{"compound": "Na4LiAuBi2", "space_group": "P-6m2", "method": "DFT (r2SCAN)", "cell volume V (Z = 1) [Å³]": 213.5}
{"compound": "LaY3O6", "space_group": "R-3, rhombohedral", "method": "SevenNet-0 (machine-learned potential)", "cell volume (hexagonal axes, Z = 6) [Å³]": 971.2}
{"compound": "Pd2HgSb2", "space_group": "P21/m", "method": "r2SCAN+rVV10", "cell volume [Å³]": 432.2, "number of formula units Z": 4}
{"compound": "thortveitite-type scandium pyrogermanate", "method": "DFT (PBE)", "cell volume (22 atoms) [Å³]": 282.3}